Simulation summary

Q: What does r2SCAN+rVV10 give for LuRh2(100) on SrO(100)?
A: The shortest nearest-neighbour distance across the interface is 2.13 Å and the interface dipole (ID) is 2.09 eV.

Task: estimate the r2SCAN+U result for a neutral vacancy on the Si sublattice (V_{Si}) in pyroxmangite (MnSiO3) (Wyckoff position 2i (0.24, 0.29, 0.93), Si-rich limit) (remark: ends as Mn on Si's site beside a vacancy of Mn).
Answer: E_f 8.42 eV

Q: What does r²SCAN give for TaLaO4 in P21/c?
A: The La 5d orbital occupancy per atom is 1.0, the VBM-referenced center of mass of the occupied La 5d partial DOS is -2.57 eV, the La 4f orbital occupancy per atom is 0.2, the VBM-referenced center of mass of the occupied La 4f partial DOS is -1.34 eV, the Ta 5d orbital occupancy per atom is 2.3 and the VBM-referenced center of mass of the occupied Ta 5d partial DOS is -3.41 eV.

Q: What does r2SCAN+rVV10 give for HfSSe in P63mc?
A: The theoretical minimum direct band gap is 1.906 eV.

Q: What does r²SCAN give for Mg2Rh3Ga in P-3m1?
A: The zz component of the Mg electric-field-gradient tensor in its principal axis system is 0.00 ×10²¹ V/m², the zz component of the Ga electric-field-gradient tensor in its principal axis system is -0.19 ×10²¹ V/m², the Ga quadrupolar asymmetry parameter η_Q is 0.00, the modulus of the gallium nuclear quadrupole coupling e²Qq/h is 0.769 MHz and the highest ν_NQR(Ga) is 0.384 MHz.

Q: What does r²SCAN give for Rb2K2ZrPo4 in P4/nmm (remark: the magnetic order is undecided)?
A: The max. atomic moment is 0.25 μ_B, the net magnetization is 0.01 T, the spin polarization ratio at the Fermi energy (absolute value) is 30 % and the energy advantage of parallel spin alignment over the best alternative arrangement is 2 meV per magnetic atom.

Q: What does r²SCAN give for Sc7Ge2Te2 in Imm2?
A: The net spin moment is 0.00 μB per atom.

Task: estimate the r2SCAN+rVV10 result for Mg2GeS4 in Imma.
Answer: net spin moment 0.00 μB per atom

Q: What does r2SCAN+rVV10 give for amorphous 69SiO2·31ZnO (remark: a learned potential made the glass)?
A: The phonon heat capacity C_v(500 K) in the harmonic approximation is 0.816 kJ/(kg K) and the phonon heat capacity C_v(600 K) in the harmonic approximation is 0.862 kJ/(kg K).

Task: estimate the r²SCAN result for OsU3Tl2O12 in Cm.
Answer: E_form -2.48 eV per atom

Q: What does r²SCAN give for SnInAgS4 in Imma?
A: The zz component of the Ag electric-field-gradient tensor in its principal axis system is 0.074 ×10²¹ V/m², the Ag quadrupolar asymmetry parameter η_Q is 0.35, the zz component of the In electric-field-gradient tensor in its principal axis system is 3.94 ×10²¹ V/m², the In quadrupolar asymmetry parameter η_Q is 0.75, the modulus of the indium nuclear quadrupole coupling e²Qq/h is 73.5 MHz and the highest ν_NQR(In) is 11.7 MHz.

Q: What does SG4 give for InZr2 in I4/mmm?
A: The volume is 22.0 Å^3/atom.

Task: estimate the r²SCAN result for Ca2MgPd3Sn4 in P-4m2.
Answer: DOS at E_F with SOC 0.45 per eV per atom

Task: estimate the HSE06 result for MoVCuTeO8 in P-1.
Answer: theoretical lowest direct bandgap 1.94 eV

Q: What does r2SCAN+rVV10 give for Rb2SiSe2S in C2/m?
A: The average Bader charge of Rb is 0.82 e, the average Bader charge of Si is 2.44 e, the average Bader charge of Se is -1.32 e and the average Bader charge of S is -1.44 e.

Task: estimate the r²SCAN result for Zn2Rh3Sb in P-3m1 (ε_[11-20] = +2%, uniaxial).
Answer: min. optical phonon freq. at Γ (imag. as negative) 95.73 cm^-1